[BEEF-vdW] TiPt2Al5 (space group I4/mmm): cell volume = 247.3 Å³, number of atoms in the cell = 16
[r2SCAN+SOC] tetragonal Sn4AuRu (space group P4/mmm, #123): unit cell volume = 136.3 Å³, number of formula units Z = 1, volume per atom = 22.71 Å³
[r2SCAN meta-GGA] Bi2CuO4 (space group I4cm): unit cell volume = 434.0 Å³, number of atoms in the cell = 28
[r2SCAN meta-GGA] tetragonal GaZn2AgSe4 (space group I-4, #82): unit cell volume = 380.2 Å³, number of formula units Z = 2
[DFT (PBEsol)] tetragonal Au2Mn (space group I4/mmm, #139): unit cell volume = 97.30 Å³, number of atoms in the cell = 6
[MACE-MPA-0 (machine-learned potential)] LiH2PO3S (space group Cm): cell volume = 196.8 Å³, number of atoms in the cell = 16, volume per atom = 12.30 Å³
[MACE-MPA-0 (machine-learned potential)] trigonal LiYOSe (space group P3m1, #156): cell volume V (Z = 1) = 76.98 Å³
[DFT (PBEsol)] GaAlN2 (space group Pmn21): conventional cell volume = 87.28 Å³, number of formula units Z = 2